Calculated properties

| Formula | Symmetry | Method | Result | expt. |
|---|---|---|---|---|
| RhP | Pnma | DFT-HSE06 | theoretical band gap 0.00 eV | RhP (phase not stated): band gap 0 eV (a metal, no gap) |
| Rb2UI4Cl2 | C2/m | r²SCAN+U | E_above_hull 13 meV/atom; crystallographic density Dx 4.41 g cm⁻³ | - |